Calculated properties

r²SCAN+rVV10 predicts that Cu8Si in I4/mmm has a net magnetic moment per f.u. of 0.00 μB.